DFT results

Formula & Space group & Method & Energy above the hull (EAH) [meV/atom] & Cohesive energy [eV/atom] & Mass density [g/cm³] & observed \\
\hline
CaAl2SiO6 & P1 & r2SCAN meta-GGA & 21 & 6.39 & 3.44 & CaAl2SiO6 (Ca-Al-pyroxene, C2/c): density = 3.438 g/cm³ (298 K) \\